We ran r²SCAN+rVV10 on Ga1 Ge4 Rb12 S18 V1 (No. 8) and found that its density is 3.11 g/cm³, its energy above competing phases is 19 meV/atom and its cohesive energy is 3.67 eV/atom.
When La2 Mn1 Pt9 (No. 123) is calculated with r2SCAN meta-GGA, the largest spin moment within a sphere is 4.21 μB.